Computed values

- LiAgS (P42/mmc): r²SCAN volume of the unit cell (6 atoms) 108.4 Å³
- Sr3Mn4O12 (P-3m1): r2SCAN+U unit cell volume (Z = 1) 233.5 Å³, volume per atom 12.29 Å³
- Nb2OsB2 (P4/mnc): r²SCAN cell volume V (Z = 4) 238.8 Å³
- Cs2NaTlF6 (Fm-3m): r²SCAN volume of the conventional unit cell (40 atoms) 726.4 Å³, volume per atom 18.16 Å³
- ReRh3 (P63/mmc): PBE conventional cell volume 113.2 Å³, number of formula units Z 2
- CaScTaIr2 (I-4m2): HSE06 volume of the conventional unit cell 208.9 Å³, number of formula units Z 2
- ordered Rb1.5Na0.5MoO4 (P-3m1): r²SCAN unit cell volume 256.5 Å³, number of atoms in the cell 14, volume per atom 18.32 Å³
- DyNiSb2 (P4/nmm): PET-OMat-S (machine-learned potential) cell volume V (Z = 2) 177.7 Å³
- Zn2CdSe3 (Cmc21): Stillinger-Weber (force field) volume of the conventional unit cell (24 atoms) 583.7 Å³
- MnFe5 (P2/m): PET-OMat-S (machine-learned potential) unit cell volume 67.45 Å³, number of formula units Z 1
- Bi2RuAlO6 (P4/mmm): MACE-MPA-0 (machine-learned potential) cell volume (10 atoms) 118.9 Å³
- CsTiO6I (P312): HSE06 cell volume V 157.7 Å³, number of formula units Z 1